Compound & Symmetry & Theory & Result \\
\hline
CaGe$_{2}$Ir$_{2}$ & I4/mmm & optB88-vdW & unit cell volume (Z = 2) 191.0 Å³ \\
CdZnAl$_{2}$Ga$_{2}$O$_{8}$ & C2/m & DFT (PBE) & volume of the unit cell 304.0 Å³; number of formula units Z 2 \\
ZrHf$_{3}$N$_{4}$ & C2/m & MACE-MPA-0 (machine-learned potential) & unit-cell volume 188.8 Å³; number of atoms in the cell 16 \\
Ni$_{3}$Ga & Fm$\bar{3}$m & OFR2 & volume of the conventional unit cell 175.8 Å³; number of formula units Z 4 \\